Computed values

We ran r2SCAN+rVV10 with HSE06 band edges on substitutional Br on the Te site (Br_{Te}) in monoclinic Nb2SiTe4 (space group P21/c, monoclinic) (Wyckoff position 4e at (0.12, 0.73, 0.88)) and found that its number of unpaired electrons (q = +1) is 0.00 and its number of unpaired electrons (q = 0) is 1.